First-principles data

Task: estimate the rVV10 result for CH3N3O2Se (P-1, triclinic).
Answer: unit cell volume 235.8 Å³ and number of formula units Z 2

Q: What does r2SCAN+D3 give for vacancy-ordered double perovskite Rb2TeBr6 (Fm-3m)?
A: The unit cell volume (Z = 4) is 1239 Å³.

Q: What does MACE-MPA-0 (machine-learned potential) give for Cd2Mg3SSe4 (R3m, rhombohedral)?
A: The unit cell volume (hexagonal axes) is 827.1 Å³ and the number of formula units Z is 3.

Task: estimate the RPBE result for NbRuIrCo (Pmmm).
Answer: unit cell volume 57.11 Å³ and number of formula units Z 1

Task: estimate the r²SCAN result for Pt3Au5 (Cmmm, orthorhombic).
Answer: unit cell volume (16 atoms) 265.4 Å³

Q: What does LC-ωPBE give for HgMg5Se4Te2 (P3m1, trigonal)?
A: The unit cell volume is 337.6 Å³, the number of formula units Z is 1 and the volume per atom is 28.13 Å³.

Q: What does vdW-DF give for In3Ga3N2As4 (Pm)?
A: The unit cell volume is 279.6 Å³, the number of formula units Z is 1 and the volume per atom is 23.30 Å³.

Q: What does r2SCAN+rVV10 give for Sc3P2 (Pnma)?
A: The unit cell volume (Z = 4) is 375.2 Å³.

Task: estimate the SevenNet-0 (machine-learned potential) result for Sc2YInO6 (Cm, monoclinic).
Answer: unit cell volume (20 atoms) 269.5 Å³

Task: estimate the r²SCAN result for MnAl12 (Im-3, cubic).
Answer: unit cell volume 406.2 Å³ and number of formula units Z 2

Q: What does MS2 give for HfAuGa (F-43m, cubic)?
A: The unit cell volume (12 atoms) is 237.6 Å³.

Task: estimate the GGA-PBE result for InAlO3 (R3c, rhombohedral).
Answer: unit cell volume (hexagonal axes, Z = 6) 315.5 Å³